GGA-PBEsol run on Zn2MgSr in No. 38 finished: cell volume V (8 atoms) = 193.0 Å³